{"formula": "orthorhombic cesium dihydrogen arsenate (CsH2AsO4)", "sg": "Fdd2, #43", "xc": "r²SCAN", "frequency of the highest phonon mode [1/cm]": 2689, "first moment of the normalized phonon density of states [1/cm]": 650, "equivalent Debye temperature for the first phonon frequency moment [K]": 1248, "largest gap in the phonon spectrum [1/cm]": 1236, "ZPE [meV per atom]": 121.0, "specific heat cv at 298 K [J/(g K)]": 0.443}
{"formula": "monoclinic F8 Fe1 Pd2", "sg": "C2/m, #12", "xc": "r²SCAN+U", "remark": "has imaginary modes; may be too low, without LO-TO splitting", "frequency of the highest phonon mode [1/cm]": 614}
{"formula": "LiGaCl4", "sg": "P21/c", "xc": "r²SCAN", "frequency of the highest phonon mode [1/cm]": 417, "highest longitudinal-optic mode frequency at the Brillouin zone centre [1/cm]": 417, "first moment of the normalized phonon density of states [1/cm]": 180, "equivalent Debye temperature for the first phonon frequency moment [K]": 345, "largest gap in the phonon spectrum [1/cm]": 42, "ZPE [meV per atom]": 33.5}
{"formula": "MgAgAs-type ScAuSn", "xc": "r²SCAN", "remark": "may be too low, without LO-TO splitting", "frequency of the highest phonon mode [1/cm]": 245}
{"formula": "O3-type sodium chromium disulfide", "xc": "r²SCAN", "frequency of the highest phonon mode [1/cm]": 362, "highest longitudinal-optic mode frequency at the Brillouin zone centre [1/cm]": 358, "first moment of the normalized phonon density of states [1/cm]": 226, "equivalent Debye temperature for the first phonon frequency moment [K]": 434, "largest gap in the phonon spectrum [1/cm]": 0, "ZPE [meV per atom]": 42.1}
{"formula": "orthorhombic Cl7 Cu2 Rb3", "sg": "Ccce, #68", "xc": "r²SCAN+rVV10", "frequency of the highest phonon mode [1/cm]": 323, "highest longitudinal-optic mode frequency at the Brillouin zone centre [1/cm]": 323, "first moment of the normalized phonon density of states [1/cm]": 133, "equivalent Debye temperature for the first phonon frequency moment [K]": 256, "largest gap in the phonon spectrum [1/cm]": 19, "ZPE [meV per atom]": 24.8}
{"formula": "KHo(CO3)2", "sg": "C2/c", "xc": "r²SCAN", "frequency of the highest phonon mode [1/cm]": 1660, "highest longitudinal-optic mode frequency at the Brillouin zone centre [1/cm]": 1660, "first moment of the normalized phonon density of states [1/cm]": 529, "equivalent Debye temperature for the first phonon frequency moment [K]": 1015, "largest gap in the phonon spectrum [1/cm]": 289, "ZPE [meV per atom]": 98.4}
{"formula": "monoclinic Hf1 O7 Si2 V1", "sg": "C2, #5", "xc": "r²SCAN+U", "frequency of the highest phonon mode [1/cm]": 1246, "highest longitudinal-optic mode frequency at the Brillouin zone centre [1/cm]": 1246, "first moment of the normalized phonon density of states [1/cm]": 466, "equivalent Debye temperature for the first phonon frequency moment [K]": 895, "largest gap in the phonon spectrum [1/cm]": 136, "ZPE [meV per atom]": 86.7}
{"formula": "monoclinic strontium orthosilicate", "xc": "r²SCAN", "frequency of the highest phonon mode [1/cm]": 1025, "highest longitudinal-optic mode frequency at the Brillouin zone centre [1/cm]": 1025, "first moment of the normalized phonon density of states [1/cm]": 374, "equivalent Debye temperature for the first phonon frequency moment [K]": 718, "largest gap in the phonon spectrum [1/cm]": 291, "ZPE [meV per atom]": 69.6}
{"formula": "CsGdP4O12", "sg": "P21/c", "xc": "r²SCAN", "frequency of the highest phonon mode [1/cm]": 1329, "highest longitudinal-optic mode frequency at the Brillouin zone centre [1/cm]": 1323, "first moment of the normalized phonon density of states [1/cm]": 504, "equivalent Debye temperature for the first phonon frequency moment [K]": 967, "largest gap in the phonon spectrum [1/cm]": 94, "ZPE [meV per atom]": 93.8}
{"formula": "cubic Al1 F6 Mg1", "sg": "Fm-3m, #225", "xc": "r²SCAN", "remark": "may be too low, without LO-TO splitting", "frequency of the highest phonon mode [1/cm]": 623}
{"formula": "orthorhombic In2 P4 Si1 Sn1", "sg": "Fmm2, #42", "xc": "r²SCAN", "frequency of the highest phonon mode [1/cm]": 490, "first moment of the normalized phonon density of states [1/cm]": 220, "equivalent Debye temperature for the first phonon frequency moment [K]": 422, "largest gap in the phonon spectrum [1/cm]": 64, "ZPE [meV per atom]": 40.9, "specific heat cv at 298 K [J/(g K)]": 0.355}
{"formula": "tetragonal As1 Nb1 O5", "sg": "P4/n, #85", "xc": "r²SCAN", "frequency of the highest phonon mode [1/cm]": 1019, "highest longitudinal-optic mode frequency at the Brillouin zone centre [1/cm]": 1019, "first moment of the normalized phonon density of states [1/cm]": 418, "equivalent Debye temperature for the first phonon frequency moment [K]": 802, "largest gap in the phonon spectrum [1/cm]": 211, "ZPE [meV per atom]": 77.8}
{"formula": "trigonal Sb2 Se6 Sn3", "sg": "P-3, #147", "xc": "r²SCAN+rVV10", "remark": "has imaginary modes; may be too low, without LO-TO splitting", "frequency of the highest phonon mode [1/cm]": 215}
{"formula": "monoclinic Ca2 Ga1 O6 Ru1", "sg": "P21/c, #14", "xc": "r²SCAN", "frequency of the highest phonon mode [1/cm]": 761, "first moment of the normalized phonon density of states [1/cm]": 345, "equivalent Debye temperature for the first phonon frequency moment [K]": 662, "largest gap in the phonon spectrum [1/cm]": 72, "ZPE [meV per atom]": 64.2, "specific heat cv at 298 K [J/(g K)]": 0.562}
{"formula": "BiVO(PO4)", "sg": "P-1", "xc": "r²SCAN+U", "frequency of the highest phonon mode [1/cm]": 1111, "highest longitudinal-optic mode frequency at the Brillouin zone centre [1/cm]": 1110, "first moment of the normalized phonon density of states [1/cm]": 426, "equivalent Debye temperature for the first phonon frequency moment [K]": 818, "largest gap in the phonon spectrum [1/cm]": 323, "ZPE [meV per atom]": 79.3}
{"formula": "Ruddlesden–Popper Ca3Mn2O7", "sg": "Cmc21, #36", "xc": "r²SCAN+U", "frequency of the highest phonon mode [1/cm]": 794, "first moment of the normalized phonon density of states [1/cm]": 356, "equivalent Debye temperature for the first phonon frequency moment [K]": 682, "largest gap in the phonon spectrum [1/cm]": 31, "ZPE [meV per atom]": 66.2, "specific heat cv at 298 K [J/(g K)]": 0.675}
{"formula": "trigonal Ba1 F6 Mn1 Sn1", "sg": "P3, #143", "xc": "r²SCAN+U", "frequency of the highest phonon mode [1/cm]": 438, "highest longitudinal-optic mode frequency at the Brillouin zone centre [1/cm]": 438, "first moment of the normalized phonon density of states [1/cm]": 199, "equivalent Debye temperature for the first phonon frequency moment [K]": 382, "largest gap in the phonon spectrum [1/cm]": 11, "ZPE [meV per atom]": 37.1}
{"formula": "orthorhombic Al1 Li3 O5 Si1", "sg": "Pna21, #33", "xc": "r²SCAN", "frequency of the highest phonon mode [1/cm]": 1096, "highest longitudinal-optic mode frequency at the Brillouin zone centre [1/cm]": 1096, "first moment of the normalized phonon density of states [1/cm]": 483, "equivalent Debye temperature for the first phonon frequency moment [K]": 927, "largest gap in the phonon spectrum [1/cm]": 50, "ZPE [meV per atom]": 89.9}
{"formula": "CuCrSbO6", "sg": "P42nm", "xc": "r²SCAN+U", "remark": "may be too low, without LO-TO splitting", "frequency of the highest phonon mode [1/cm]": 775}
{"formula": "triclinic Cr2 F12 Zn1", "sg": "P-1, #2", "xc": "r²SCAN+U+rVV10", "frequency of the highest phonon mode [1/cm]": 794, "highest longitudinal-optic mode frequency at the Brillouin zone centre [1/cm]": 794, "first moment of the normalized phonon density of states [1/cm]": 324, "equivalent Debye temperature for the first phonon frequency moment [K]": 622, "largest gap in the phonon spectrum [1/cm]": 52, "ZPE [meV per atom]": 60.3}
{"formula": "tetragonal Co2 Dy1 Ge2", "sg": "I4/mmm, #139", "xc": "r²SCAN", "frequency of the highest phonon mode [1/cm]": 302, "first moment of the normalized phonon density of states [1/cm]": 183, "equivalent Debye temperature for the first phonon frequency moment [K]": 351, "largest gap in the phonon spectrum [1/cm]": 0, "ZPE [meV per atom]": 34.0, "specific heat cv at 298 K [J/(g K)]": 0.272}
{"formula": "hexagonal Fe2 Mn3 Si3", "sg": "P63/mcm, #193", "xc": "r²SCAN", "frequency of the highest phonon mode [1/cm]": 429, "first moment of the normalized phonon density of states [1/cm]": 256, "equivalent Debye temperature for the first phonon frequency moment [K]": 491, "largest gap in the phonon spectrum [1/cm]": 14, "ZPE [meV per atom]": 47.6, "specific heat cv at 298 K [J/(g K)]": 0.482}
{"formula": "monoclinic Li1 S3 Sb1 Sr1", "sg": "P21/c, #14", "xc": "r²SCAN", "frequency of the highest phonon mode [1/cm]": 354, "highest longitudinal-optic mode frequency at the Brillouin zone centre [1/cm]": 354, "first moment of the normalized phonon density of states [1/cm]": 182, "equivalent Debye temperature for the first phonon frequency moment [K]": 348, "largest gap in the phonon spectrum [1/cm]": 12, "ZPE [meV per atom]": 33.8}
{"formula": "high-pressure δ-vanadium pentoxide", "xc": "r²SCAN", "frequency of the highest phonon mode [1/cm]": 1008, "highest longitudinal-optic mode frequency at the Brillouin zone centre [1/cm]": 1008, "first moment of the normalized phonon density of states [1/cm]": 427, "equivalent Debye temperature for the first phonon frequency moment [K]": 819, "largest gap in the phonon spectrum [1/cm]": 0, "ZPE [meV per atom]": 79.4}
{"formula": "Sr3MnSb2O9", "sg": "P-3m1", "xc": "r²SCAN+U", "remark": "has imaginary modes; may be too low, without LO-TO splitting", "frequency of the highest phonon mode [1/cm]": 759}
{"formula": "Cu2ZnSnTe3Se", "sg": "Cm", "xc": "r²SCAN+rVV10", "remark": "may be too low, without LO-TO splitting", "frequency of the highest phonon mode [1/cm]": 219}
{"formula": "hexagonal cesium tetrafluoroaluminate (CsAlF4)", "sg": "P-62m, #189", "xc": "r²SCAN", "frequency of the highest phonon mode [1/cm]": 730, "highest longitudinal-optic mode frequency at the Brillouin zone centre [1/cm]": 730, "first moment of the normalized phonon density of states [1/cm]": 298, "equivalent Debye temperature for the first phonon frequency moment [K]": 571, "largest gap in the phonon spectrum [1/cm]": 22, "ZPE [meV per atom]": 55.3}
{"formula": "Sr2ZnRuO6", "sg": "C2/m", "xc": "r²SCAN", "remark": "has imaginary modes; may be too low, without LO-TO splitting", "frequency of the highest phonon mode [1/cm]": 749}
{"formula": "rhombohedral Cl6 Cs2 In1 Li1", "sg": "R-3m, #166", "xc": "r²SCAN+rVV10", "frequency of the highest phonon mode [1/cm]": 318, "first moment of the normalized phonon density of states [1/cm]": 138, "equivalent Debye temperature for the first phonon frequency moment [K]": 264, "largest gap in the phonon spectrum [1/cm]": 0, "ZPE [meV per atom]": 25.6, "specific heat cv at 298 K [J/(g K)]": 0.396}
{"formula": "tetragonal CsAuCl3 perovskite", "xc": "r²SCAN+rVV10", "frequency of the highest phonon mode [1/cm]": 340, "highest longitudinal-optic mode frequency at the Brillouin zone centre [1/cm]": 340, "first moment of the normalized phonon density of states [1/cm]": 126, "equivalent Debye temperature for the first phonon frequency moment [K]": 241, "largest gap in the phonon spectrum [1/cm]": 75, "ZPE [meV per atom]": 23.4}
{"formula": "monoclinic Al1 Cu1 Se1 Te1", "sg": "Cc, #9", "xc": "r²SCAN", "frequency of the highest phonon mode [1/cm]": 363, "highest longitudinal-optic mode frequency at the Brillouin zone centre [1/cm]": 363, "first moment of the normalized phonon density of states [1/cm]": 171, "equivalent Debye temperature for the first phonon frequency moment [K]": 328, "largest gap in the phonon spectrum [1/cm]": 106, "ZPE [meV per atom]": 31.8}